Crystal & Space group & Case & Theory & Remark & Result \\
\hline
AlN (aluminum nitride) & - & oxygen substitutional on nitrogen neighboring a silicon substitutional on aluminum (ON–SiAl) & r²SCAN & - & transition level above valence band (+2/0) 3.27 eV; transition level above valence band (0/-1) 4.93 eV \\
cuprite dicopper oxide & - & manganese substitutional on copper (MnCu) & DD-RSH-CAM & further charges may be stable & transition level above valence band (+1/0) 2.17 eV; transition level below conduction band (+1/0) 0.19 eV \\
W$_{2}$O$_{3}$(PO$_{4}$)$_{2}$ & Pnma, No. 62 & chlorine substitutional on oxygen (ClO), site 4c at 0.49 0.25 0.11 & HSE06 & further charges may be stable & transition level above valence band (+1/0) 3.29 eV; transition level below conduction band (+1/0) 0.67 eV \\
ZrO$_{2}$ (zirconium oxide) & Pca2$_{1}$, No. 29 & silicon substitutional on oxygen (SiO), site 4a at 0.13 0.43 0.36 & r2SCAN with HSE06 band edges & further charges may be stable & transition level above valence band (+4/+2) 3.40 eV; transition level below conduction band (+4/+2) 2.09 eV; transition level above valence band (+2/+1) 3.84 eV; transition level below conduction band (+2/+1) 1.65 eV; transition level above valence band (+1/0) 3.87 eV; transition level below conduction band (+1/0) 1.62 eV \\
m-hafnium dioxide & - & carbon substitutional on oxygen neighboring a nitrogen substitutional on oxygen (CO–NO) & r²SCAN & C_O–N_O(+7) may not be converged; the host may rearrange around C_O–N_O(+5); a level of C_O–N_O may be missing & transition level above valence band (+7/+5) -0.57 eV \\
alpha-sodium antimony disulfide & - & ytterbium substitutional on sodium (YbNa) & HSE06 & - & transition level above valence band (+2/+1) 0.48 eV; transition level below conduction band (+2/+1) 1.09 eV \\
Sr$_{3}$AlP$_{3}$ & Cmce, No. 64 & hydrogen at an interstitial site (H$_\text{i}$) & r2SCAN+rVV10 with HSE06 band edges & - & transition level above valence band (+1/-1) 1.37 eV; transition level below conduction band (+1/-1) 0.42 eV \\
pyrochlore thulium titanate & - & manganese substitutional on titanium (MnTi) & HSE06 & 4f levels left out & transition level above valence band (+2/+1) 0.06 eV; transition level below conduction band (+2/+1) 4.35 eV; transition level above valence band (+1/0) 0.16 eV; transition level below conduction band (+1/0) 4.25 eV; transition level above valence band (0/-1) 2.59 eV; transition level below conduction band (0/-1) 1.82 eV \\